Crystal, Space group, Method, Remark, Result
orthorhombic Ba₄Ag₃Sn, Pmm2, r2SCAN, -, elastic constant C44 12.7 GPa; elastic constant C55 11.0 GPa; elastic constant C66 14.0 GPa
monoclinic Bi₃AsTe₃, P2₁/m, r2SCAN+rVV10, -, elastic constant C46 -1.0 GPa
NaAlAs2O7, P21/c, r2SCAN, -, elastic constant C46 7.9 GPa
Rb2NaNpF6, P-1, r2SCAN, -, elastic constant C24 -0.4 GPa; elastic constant C25 -1.1 GPa; elastic constant C26 0.7 GPa; elastic constant C34 -5.2 GPa; elastic constant C35 -1.6 GPa; elastic constant C36 0.4 GPa
triclinic Ag₄Hg₃Sn₂Se₉, P1, r2SCAN+rVV10, -, elastic constant C24 -1.8 GPa; elastic constant C25 4.6 GPa; elastic constant C26 2.3 GPa; elastic constant C34 3.4 GPa; elastic constant C35 2.2 GPa; elastic constant C36 4.3 GPa
orthorhombic NbPt₂Cu, Pmmn, r2SCAN, -, elastic constant C11 377 GPa; elastic constant C12 132 GPa; elastic constant C13 191 GPa; elastic constant C22 449 GPa; elastic constant C23 158 GPa; elastic constant C33 389 GPa
orthorhombic Tb₂ReC₂, Pnma, r2SCAN, -, elastic constant C11 245 GPa; elastic constant C12 59.1 GPa; elastic constant C13 82.3 GPa; elastic constant C22 292 GPa; elastic constant C23 66.5 GPa; elastic constant C33 219 GPa
tetragonal Ti₃Pt₂Au, P4/mmm, r2SCAN, -, elastic constant C11 322 GPa; elastic constant C12 86.9 GPa; elastic constant C13 144 GPa; elastic constant C33 295 GPa; elastic constant C44 103 GPa; elastic constant C66 44.3 GPa
monoclinic C₁₀H₁₈MnN₄O₁₀, C2/m, r2SCAN+U+rVV10, elastically unstable, elastic constant C46 -0.5 GPa
orthorhombic Ti₆Zn₅Al, Cmmm, r2SCAN, -, elastic constant C44 107 GPa; elastic constant C55 107 GPa; elastic constant C66 2.3 GPa
monoclinic Ti₅O₂, C2/c, r2SCAN, -, elastic constant C46 -17.9 GPa
monoclinic YMg₁₁In, C2/m, r2SCAN, -, elastic constant C44 39.6 GPa; elastic constant C55 32.1 GPa; elastic constant C66 30.9 GPa; elastic constant C15 -0.8 GPa; elastic constant C25 -3.3 GPa; elastic constant C35 0.6 GPa
triclinic C₄H₁₁AuBIN₂, P1̄, r2SCAN+rVV10, -, elastic constant C11 23.5 GPa; elastic constant C12 6.2 GPa; elastic constant C13 8.7 GPa; elastic constant C22 28.8 GPa; elastic constant C23 10.7 GPa; elastic constant C33 20.3 GPa
tetragonal Hf₂VB₂, P4/mbm, r2SCAN, -, elastic constant C11 358 GPa; elastic constant C12 90.1 GPa; elastic constant C13 112 GPa; elastic constant C33 331 GPa; elastic constant C44 174 GPa; elastic constant C66 154 GPa
triclinic Sr₄CoMn₂O₉, P1, r2SCAN+U, -, elastic constant C44 62.2 GPa; elastic constant C55 53.8 GPa; elastic constant C66 54.7 GPa; elastic constant C14 0.3 GPa; elastic constant C15 -0.3 GPa; elastic constant C16 -0.1 GPa
tetragonal YBiV₂O₈, I4̄m2, r2SCAN, -, elastic constant C11 229 GPa; elastic constant C12 44.9 GPa; elastic constant C13 89.8 GPa; elastic constant C33 304 GPa; elastic constant C44 42.5 GPa; elastic constant C66 13.1 GPa